cubic La₂AgSn in Fm-3m; r2SCAN; distance to the convex hull: 56 meV/atom; E_coh per atom: 4.10 eV per atom; DOS at the Fermi level: 0.44 per eV per atom; Sommerfeld parameter γ from the bare DOS at E_F: 4.12 mJ/(mol K²); ρ_calc: 7.07 g cm⁻³; ΔE_f with SOC: -0.608 eV per atom
tetragonal ScIr₂Zn in P4/mmm; r2SCAN; distance to the convex hull: 39 meV/atom; E_coh per atom: 5.61 eV per atom; DOS at the Fermi level: 0.56 per eV per atom; Sommerfeld parameter γ from the bare DOS at E_F: 5.32 mJ/(mol K²); ρ_calc: 13.75 g cm⁻³; ΔE_f with SOC: -0.656 eV per atom